Calculated properties

(100)-oriented β-NbON surface
functional: HSE06, with the vacuum from r2SCAN+rVV10
HSE06 ionization potential of the most stable surface: 7.80 eV
depth of the HSE06 conduction band minimum below the vacuum level: 5.04 eV